{"compound": "cubic Cu₄IBr₃", "space_group": "P4̄3m", "method": "HSE06", "remark": "doubtful: it includes the strain energy of another functional's geometry", "alloy formation enthalpy from the F4̄3m parent compounds CuBr and CuI [meV/atom]": 4.910}